Calculated properties

According to r2SCAN+rVV10, Ag2Ga3Cl13 (Cm) has a calculated E_gap of 0.56 eV.